Q: What does r2SCAN give for Ti4CrRu3 (space group P4/mmm)?
A: The shortest Ti–Ru bond length is 2.65 Å and the shortest Ti–Cr bond length is 2.67 Å.

Task: estimate the r²SCAN+U result for Y$_3$MnO$_6$ (space group Cmc2$_1$).
Answer: square root of the a-axis mean-square displacement of Y at 298 K 0.071 Å, root-mean-square displacement of yttrium atoms along b at 298 K 0.066 Å, root mean square atomic displacement (Y, ∥ c, 298 K) 0.066 Å, square root of the a-axis mean-square displacement of Mn at 298 K 0.092 Å, root-mean-square displacement of manganese atoms along b at 298 K 0.065 Å and root mean square atomic displacement (Mn, ∥ c, 298 K) 0.058 Å

As measured, unstrained ZnSe (F-43m) has a band gap of 2.58 eV (298 K, direct).
Q: What does GLLB-SC give for zinc-blende ZnSe (space group F-43m) (+3% uniaxial strain along [111])?
A: The calculated energy gap is 2.08 eV.

Task: estimate the MS1 result for Pd$_2$Ag$_7$ (space group P-31m) (remark: doubtful: it includes the strain energy of another functional's geometry).
Answer: heat of formation -0.03 eV atom⁻¹